Q: What does r2SCAN give for HfZnK₂O₄ in I-4, tetragonal?
A: The hull distance is 55 meV atom⁻¹, the E_coh per atom is 5.01 eV/atom, the ρ is 4.72 g/cm3 and the formation energy with SOC is -2.395 eV/atom.

Experimentally, Ba5I2O12 (phase not stated) has a formation enthalpy of -944.7 kcal/mol (298 K).
Task: estimate the r2SCAN result for Ba₅I₂O₁₂ in Pnma, orthorhombic.
Answer: hull distance 0.0 meV atom⁻¹, E_coh per atom 4.53 eV/atom, ρ 6.04 g/cm3 and formation energy with SOC -2.061 eV/atom